Ga3Sc5 (010) surface (space group C2/m), Sc2Ga2-terminated, with 2 Sc beneath by r²SCAN → work function 3.62 eV